| crystal | space group | method | result |
|---|---|---|---|
| tetragonal diruthenium trisilicide | - | r2SCAN+rVV10 | unit cell volume (Z = 4) 273.4 Å³ |
| LiMg2Zr2 | I4/mmm, No. 139 | OFR2 | cell volume 206.5 Å³; number of atoms in the cell 10; volume per atom 20.65 Å³ |
| SrPbMgH6 | P3m1 | HSEsol | volume of the unit cell 107.6 Å³; number of atoms in the cell 9; volume per atom 11.96 Å³ |
| CoCuNi6 | P4/mmm, No. 123 | GGA-PBEsol | conventional cell volume (Z = 1) 83.85 Å³; volume per atom 10.48 Å³ |
| Co2Ag3Ni3 | Amm2 | GGA-PBEsol | unit cell volume (16 atoms) 205.0 Å³; volume per atom 12.81 Å³ |
| Ti3Pt2PdCu2Al | Amm2 | GGA-PBEsol | volume of the unit cell (Z = 2) 258.4 Å³; volume per atom 14.35 Å³ |
| Fe2Ni3Pt3 | Cmmm, No. 65 | MACE-MPA-0 (machine-learned potential) | conventional cell volume (16 atoms) 211.2 Å³ |
| ordered Mg0.75Hg0.25Se0.25S0.25Te0.5 | P3m1, No. 156 | GGA-PBEsol | volume of the conventional unit cell 232.0 Å³; number of atoms in the cell 8 |
| RbCdCrF6 | Imma | PBE+U | volume of the conventional unit cell 628.2 Å³; number of formula units Z 4; volume per atom 17.45 Å³ |
| cadmium monosulfide (CdS) | P42/mnm, No. 136 | r²SCAN | unit-cell volume 213.3 Å³; number of formula units Z 4; volume per atom 26.66 Å³ |
| AlIn2N4Y | I4/mmm, No. 139 | r²SCAN | unit cell volume 196.0 Å³; number of formula units Z 2; volume per atom 12.25 Å³ |
| CdTe4Zn3 | I-42m, No. 121 | PET-OMat-S (machine-learned potential) | volume of the conventional unit cell 498.1 Å³; number of formula units Z 2 |
| Cs4GaNbBr12 | R-3m | optB88-vdW | cell volume V (hexagonal axes) 1865 Å³; number of atoms in the cell 54 |
| Hf5O37SZr15 | P1, No. 1 | r2SCANh | unit-cell volume (58 atoms) 698.9 Å³ |
| Be4S5Zn | I-4m2, No. 119 | PET-OMat-S+D3(BJ) (machine-learned potential) | unit-cell volume (Z = 2) 299.4 Å³ |
| Hf3TaNi4 | P4/mmm | MACE-MPA-0 (machine-learned potential) | unit cell volume (Z = 1) 126.2 Å³ |
| Bi2InLuS6 | Pmn21, No. 31 | r2SCAN+rVV10 | cell volume 485.6 Å³; number of formula units Z 2; volume per atom 24.28 Å³ |
| O8V2W | Cm, No. 8 | r²SCAN | unit cell volume (Z = 2) 285.6 Å³ |
| BaS5Sn2 | Pccn, No. 56 | revPBE | conventional cell volume 900.2 Å³; number of formula units Z 4 |
| AuTi | P4/mmm, No. 123 | PBEsol+SOC | unit cell volume (2 atoms) 32.21 Å³; volume per atom 16.10 Å³ |
| trititanium tetranitride (Ti3N4) | R-3m, No. 166 | BEEF-vdW | volume of the unit cell (hexagonal axes) 212.7 Å³; number of formula units Z 3 |
| BrCdHS | P63mc, No. 186 | HSE06+D3 | unit cell volume (Z = 2) 168.6 Å³ |
| iron diboride (FeB2) | P6/mmm, No. 191 | GGA-PBEsol | cell volume (Z = 1) 21.17 Å³ |
| Cl6RuTl2 | I4/mmm, No. 139 | r2SCAN+rVV10 | unit cell volume (Z = 2) 451.6 Å³ |
| wurtzite zinc monosulfide | P63mc, No. 186 | HSE | unit cell volume (Z = 2) 79.93 Å³ |
| Nb5VNi2 | P-4m2 | HSE | volume of the conventional unit cell 124.3 Å³; number of formula units Z 1; volume per atom 15.54 Å³ |
| Al2CoCu | Pmc21, No. 26 | HSE | unit cell volume (Z = 2) 98.78 Å³ |
| BInNSb | P3m1, No. 156 | MACE-MPA-0 (machine-learned potential) | unit cell volume 74.13 Å³; number of formula units Z 1 |
| A15 Cr3Ga | - | HSE | conventional cell volume 124.2 Å³; number of formula units Z 2 |
| NbSSe | P-6m2, No. 187 | DFT-LDA | unit cell volume (Z = 2) 116.7 Å³; volume per atom 19.45 Å³ |
| B2Li2Na2O5 | Cmcm, No. 63 | r²SCAN | unit cell volume 436.9 Å³; number of atoms in the cell 44; volume per atom 9.930 Å³ |
| Pb2H2O2ClBr | P3m1 | SCAN0 | unit cell volume 153.2 Å³; number of formula units Z 1 |